Simulation summary

## Ba₂Ag, (100) surface slab, about 12 Å thick, with Cu for the outermost Ag
HSE results
theoretical Eg: 0.00 eV